orthorhombic lithium carbide (space group Immm, No. 71)
functional: AMSET (on r²SCAN's bands)
electron mobility in the photodiode: 68.9 cm2/V·s
hole drift mobility in the photodiode: 5.3 cm2/V·s

hexagonal Ba3Sr3Sb2N2 (space group P63/mmc, No. 194)
functional: AMSET (on HSE06's bands)
electron mobility in the photodiode: 34.8 cm2/V·s
hole drift mobility in the photodiode: 60.1 cm2/V·s